First-principles data

FeCuTlF6 in C2 by r²SCAN+U shifted to the HSE06 gap -> photon energy hν at the 1 per micron onset of direct absorption 3.93 eV, theoretical energy difference ΔE (absorption onset minus band gap) 0.11 eV, photon energy hν at the 10 per micron onset of direct absorption 5.71 eV, α_direct at λ = 589 nm 0.00 per μm, η_max of an ideal 0.5 μm thick solar cell (direct transitions only) 0.1 %
K2CdCl4 in Pbam by r²SCAN+rVV10 shifted to the HSE06 gap -> photon energy hν at the 1 per micron onset of direct absorption 5.42 eV, theoretical energy difference ΔE (absorption onset minus band gap) 0.36 eV, photon energy hν at the 10 per micron onset of direct absorption 5.98 eV, α_direct at λ = 589 nm 0.00 per μm, η_max of an ideal 0.5 μm thick solar cell (direct transitions only) 0.0 %
V3P2O8 in P21/c by r²SCAN+U shifted to the HSE06 gap -> photon energy hν at the 1 per micron onset of direct absorption 4.33 eV, theoretical energy difference ΔE (absorption onset minus band gap) 0.48 eV, photon energy hν at the 10 per micron onset of direct absorption 5.56 eV, α_direct at λ = 589 nm 0.00 per μm, η_max of an ideal 0.5 μm thick solar cell (direct transitions only) 0.0 %
Y5O10Se2Cl3 in C2/m by r²SCAN shifted to the HSE06 gap -> photon energy hν at the 1 per micron onset of direct absorption 5.78 eV, theoretical energy difference ΔE (absorption onset minus band gap) 0.35 eV, photon energy hν at the 10 per micron onset of direct absorption 5.98 eV, α_direct at λ = 589 nm 0.00 per μm, η_max of an ideal 0.5 μm thick solar cell (direct transitions only) 0.0 %